r2SCAN+rVV10 gives BiSY in P4/nmm, tetragonal an unscreened Drude plasma energy of 5.85 eV, a lowest unscreened intraband plasma energy over electric-field directions of 1.46 eV, an energy of the lowest plasmon mode of 10.81 eV, a plasmonic quality factor −ε_1/ε_2 at 633 nm of 0.92 and a solar absorptance at zero transmittance of 42 %.

r2SCAN meta-GGA gives LaRuIrP2 in I-4m2 an unscreened Drude plasma energy of 4.06 eV, a lowest unscreened intraband plasma energy over electric-field directions of 3.83 eV, an energy of the lowest plasmon mode of 8.77 eV, a solar absorptance at zero transmittance of 50 %, a light transmittance τ_v of a 10 nm layer of 29 % and a hyperbolic bandwidth of 0.00 eV.

r2SCAN meta-GGA predicts that Sc4AuIn3 in P4/mmm has an unscreened Drude plasma energy of 3.79 eV, a lowest unscreened intraband plasma energy over electric-field directions of 3.63 eV, an energy of the lowest plasmon mode of 12.59 eV, a solar absorptance at zero transmittance of 46 %, a light transmittance τ_v of a 10 nm layer of 27 % and a hyperbolic bandwidth of 0.00 eV.

r2SCAN meta-GGA predicts that GaTh in Pnma, orthorhombic has an unscreened Drude plasma energy of 3.06 eV, a lowest unscreened intraband plasma energy over electric-field directions of 2.16 eV, an energy of the lowest plasmon mode of 13.84 eV, a plasmonic quality factor −ε_1/ε_2 at 633 nm of 0.02, a solar absorptance at zero transmittance of 40 % and a light transmittance τ_v of a 10 nm layer of 17 %.

r2SCAN meta-GGA predicts that Sc4Ru2PdGa in R-3m has an unscreened Drude plasma energy of 3.89 eV, a lowest unscreened intraband plasma energy over electric-field directions of 3.75 eV, an energy of the lowest plasmon mode of 13.19 eV, a solar absorptance at zero transmittance of 42 %, a light transmittance τ_v of a 10 nm layer of 33 % and a hyperbolic bandwidth of 0.00 eV.

r2SCAN+rVV10 gives AsHf4Te5 in C2/m, monoclinic an unscreened Drude plasma energy of 2.38 eV, a lowest unscreened intraband plasma energy over electric-field directions of 1.26 eV, an energy of the lowest plasmon mode of 18.15 eV, a solar absorptance at zero transmittance of 55 %, a light transmittance τ_v of a 10 nm layer of 34 % and a hyperbolic bandwidth of 0.31 eV.

r2SCAN meta-GGA gives L12 Al3Lu an unscreened Drude plasma energy of 6.21 eV, an energy of the lowest plasmon mode of 15.79 eV, a solar absorptance at zero transmittance of 40 %, a light transmittance τ_v of a 10 nm layer of 12 % and a ⟨ε_2^inter⟩ (800–2500 nm) of 11.

r2SCAN meta-GGA predicts that HfP2Ti2Zr in I4mm, tetragonal has an unscreened Drude plasma energy of 3.71 eV, a lowest unscreened intraband plasma energy over electric-field directions of 2.12 eV, an energy of the lowest plasmon mode of 19.53 eV, a plasmonic quality factor −ε_1/ε_2 at 633 nm of 0.04, a solar absorptance at zero transmittance of 43 % and a light transmittance τ_v of a 10 nm layer of 24 %.

r2SCAN meta-GGA gives Pd8Ti in I4/mmm, tetragonal an unscreened Drude plasma energy of 5.02 eV, a lowest unscreened intraband plasma energy over electric-field directions of 4.83 eV, an energy of the lowest plasmon mode of 8.43 eV, a plasmonic quality factor −ε_1/ε_2 at 633 nm of 0.29, a solar absorptance at zero transmittance of 31 % and a light transmittance τ_v of a 10 nm layer of 14 %.

r2SCAN+rVV10 predicts that AsSeSi2Th4 in I4/mmm, tetragonal has an unscreened Drude plasma energy of 4.30 eV, an energy of the lowest plasmon mode of 14.37 eV, a solar absorptance at zero transmittance of 54 %, a light transmittance τ_v of a 10 nm layer of 38 %, a hyperbolic bandwidth of 0.00 eV and a ⟨ε_2^inter⟩ (800–2500 nm) of 12.

r2SCAN meta-GGA gives Ru in R-3m an unscreened Drude plasma energy of 7.75 eV, a lowest unscreened intraband plasma energy over electric-field directions of 5.60 eV, an energy of the lowest plasmon mode of 10.49 eV, a plasmonic quality factor −ε_1/ε_2 at 633 nm of 0.12, a solar absorptance at zero transmittance of 25 % and a light transmittance τ_v of a 10 nm layer of 5 %.

r2SCAN meta-GGA predicts that In2NiSc in I4/mmm, tetragonal has an unscreened Drude plasma energy of 4.60 eV, a lowest unscreened intraband plasma energy over electric-field directions of 4.52 eV, an energy of the lowest plasmon mode of 12.73 eV, a plasmonic quality factor −ε_1/ε_2 at 633 nm of 0.26, a solar absorptance at zero transmittance of 37 % and a light transmittance τ_v of a 10 nm layer of 22 %.

r2SCAN meta-GGA predicts that PdPtAgIn in F-43m has an unscreened Drude plasma energy of 7.23 eV, a plasmonic quality factor −ε_1/ε_2 at 633 nm of 0.65, a solar absorptance at zero transmittance of 30 %, a light transmittance τ_v of a 10 nm layer of 38 % and a ⟨ε_2^inter⟩ (800–2500 nm) of 15.

r2SCAN meta-GGA predicts that Ga2NiPdSr in I-4m2, tetragonal has an unscreened Drude plasma energy of 5.38 eV, a lowest unscreened intraband plasma energy over electric-field directions of 5.07 eV, an energy of the lowest plasmon mode of 12.58 eV, a plasmonic quality factor −ε_1/ε_2 at 633 nm of 0.59, a solar absorptance at zero transmittance of 35 % and a light transmittance τ_v of a 10 nm layer of 37 %.

r2SCAN meta-GGA predicts that Cu4Pt in I4/m, tetragonal has an unscreened Drude plasma energy of 6.71 eV, a lowest unscreened intraband plasma energy over electric-field directions of 6.58 eV, a plasmonic quality factor −ε_1/ε_2 at 633 nm of 0.55, a solar absorptance at zero transmittance of 31 %, a light transmittance τ_v of a 10 nm layer of 28 % and a hyperbolic bandwidth of 0.00 eV.

r2SCAN meta-GGA gives LaMgSn2 in P4/mmm, tetragonal an unscreened Drude plasma energy of 6.25 eV, a lowest unscreened intraband plasma energy over electric-field directions of 5.49 eV, an energy of the lowest plasmon mode of 12.84 eV, a plasmonic quality factor −ε_1/ε_2 at 633 nm of 0.61, a solar absorptance at zero transmittance of 31 % and a light transmittance τ_v of a 10 nm layer of 29 %.

r2SCAN meta-GGA gives Ca2ScAg3 in P4/mmm an unscreened Drude plasma energy of 4.86 eV, a lowest unscreened intraband plasma energy over electric-field directions of 3.94 eV, an energy of the lowest plasmon mode of 10.55 eV, a plasmonic quality factor −ε_1/ε_2 at 633 nm of 0.98, a solar absorptance at zero transmittance of 33 % and a light transmittance τ_v of a 10 nm layer of 50 %.

r2SCAN meta-GGA gives GaNb14W in P4/mmm, tetragonal an unscreened Drude plasma energy of 5.50 eV, an energy of the lowest plasmon mode of 11.74 eV, a plasmonic quality factor −ε_1/ε_2 at 633 nm of 0.48, a solar absorptance at zero transmittance of 32 %, a light transmittance τ_v of a 10 nm layer of 21 % and a hyperbolic bandwidth of 0.00 eV.

r2SCAN meta-GGA gives Y2Pt4InGe3 in P-4m2 an unscreened Drude plasma energy of 4.77 eV, an energy of the lowest plasmon mode of 15.27 eV, a plasmonic quality factor −ε_1/ε_2 at 633 nm of 0.12, a solar absorptance at zero transmittance of 44 %, a light transmittance τ_v of a 10 nm layer of 36 % and a hyperbolic bandwidth of 0.00 eV.

r2SCAN+rVV10 gives TmTe3 in Cmcm an unscreened Drude plasma energy of 6.05 eV, a lowest unscreened intraband plasma energy over electric-field directions of 0.63 eV, an energy of the lowest plasmon mode of 16.89 eV, a plasmonic quality factor −ε_1/ε_2 at 633 nm of 1.4 and a solar absorptance at zero transmittance of 42 %.

r2SCAN meta-GGA predicts that InNbTi2 in P4/mmm, tetragonal has an unscreened Drude plasma energy of 3.89 eV, a lowest unscreened intraband plasma energy over electric-field directions of 2.97 eV, an energy of the lowest plasmon mode of 17.11 eV, a solar absorptance at zero transmittance of 44 %, a light transmittance τ_v of a 10 nm layer of 20 % and a hyperbolic bandwidth of 0.00 eV.

r2SCAN meta-GGA predicts that Ir3Tm5 in P63/mcm, hexagonal has an unscreened Drude plasma energy of 2.40 eV, an energy of the lowest plasmon mode of 13.42 eV, a plasmonic quality factor −ε_1/ε_2 at 633 nm of 0.18, a solar absorptance at zero transmittance of 41 %, a light transmittance τ_v of a 10 nm layer of 25 % and a hyperbolic bandwidth of 0.00 eV.

r2SCAN meta-GGA predicts that Al3La3Ru2 in C2/m, monoclinic has an unscreened Drude plasma energy of 3.02 eV, a lowest unscreened intraband plasma energy over electric-field directions of 2.37 eV, an energy of the lowest plasmon mode of 13.69 eV, a solar absorptance at zero transmittance of 43 %, a light transmittance τ_v of a 10 nm layer of 23 % and a hyperbolic bandwidth of 0.00 eV.

r2SCAN meta-GGA gives Ba2Ga5Ge3 in P-4m2, tetragonal an unscreened Drude plasma energy of 4.79 eV, a lowest unscreened intraband plasma energy over electric-field directions of 1.06 eV, an energy of the lowest plasmon mode of 12.31 eV, a solar absorptance at zero transmittance of 37 %, a light transmittance τ_v of a 10 nm layer of 16 % and a hyperbolic bandwidth of 0.02 eV.